Formula & Space group & Method & Remark & Result \\
\hline
rhombohedral LiCa$_3$RuO$_6$ & R-3c & r²SCAN & - & net magnetic moment 0.00 μB/formula unit \\
monoclinic MnSeI & C2/m & r2SCAN+rVV10 & the magnetic order is undecided & magnetic moment per formula unit 4.00 μB \\
tetragonal RbCaN & P4/nmm & r²SCAN & - & total spin moment per formula unit 0.00 μB \\
trigonal Si$_2$Te$_3$ & P-31m & r2SCAN+D4 & - & total spin moment 0.00 μB per formula unit \\
hexagonal Ti$_3$Pb & P6$_3$/mmc & r²SCAN & - & net magnetisation per formula unit 0.00 μB \\
Ba2TaN3 & C2/c & r²SCAN & - & total spin moment 0.00 μB/formula unit \\
CsLa3TeSe2 & P4/nmm & r2SCAN+rVV10 & - & net magnetic moment 0.00 μB per formula unit \\
monoclinic Ba$_3$MgVO$_6$ & C2/c & r²SCAN & - & magnetic moment per formula unit 0.00 μB \\
cubic La$_3$Ga & Pm-3m & r²SCAN & the magnetic order is undecided & magnetic moment 0.43 μB per formula unit \\
MnCs$_{2}$H$_{6}$ & #225 & r²SCAN & another spin order may be lower & net magnetic moment 3.00 μB/formula unit \\
La2TmRu2 & I4/mmm & r²SCAN & 4f moments left out & total magnetization 0.00 μB per formula unit \\
SrTa2O6 & Pbcn & HSE06 & - & total spin moment 0.00 μB/formula unit \\
rhombohedral BaSrBi$_2$O$_6$ & R3 & HSE06 & - & net moment 0.00 μB/formula unit \\
V3Mo2Cr & Cmmm & r²SCAN & - & total magnetic moment 0.00 μB per formula unit \\
Ni2In-type MnFeGe & P63/mmc & LDA & other calculations of this phase find no net moment & magnetic moment per formula unit 3.52 μB \\
rhombohedral Sc$_7$Zr$_6$B$_{16}$ & R-3m & r²SCAN & the magnetic order is undecided & total magnetic moment 2.70 μB/formula unit \\
GdTe2O5Cl & I4/mmm & r2SCAN+rVV10 & - & total spin moment 0.00 μB/formula unit \\
monoclinic Cu$_3$Ti$_2$Ta$_2$O$_{12}$ & C2/m & r²SCAN & - & magnetic moment 0.00 μB/formula unit \\
ErAgSn & P63mc & r²SCAN & 4f moments left out & total spin moment 0.00 μB per formula unit \\
monoclinic FeCoP$_2$ & P2$_1$/m & r²SCAN & - & total magnetization 0.00 μB per formula unit \\
tetragonal TaPt$_4$Zn$_3$ & P4/mmm & r²SCAN & - & net moment 0.00 μB/formula unit \\
trigonal LaFe$_3$O$_6$ & P3m1 & r²SCAN & not the ground state & net magnetisation per formula unit 15.00 μB \\
Y2CdGa3Ge & Cmcm & r²SCAN & - & magnetic moment 0.00 μB per formula unit \\
MnNi4Si6 & I-42m & r²SCAN & another spin order may be lower & magnetic moment 3.99 μB per formula unit \\